Calculated properties

GGA-PBEsol run on orthorhombic V2Al5Zn (Cmmm, #65) (remark: doubtful: the cell and its end members may not have kept one structure) finished: mixing enthalpy with respect to I4/mmm VAl3 and I4/mmm VZn3 = -16.10 meV per atom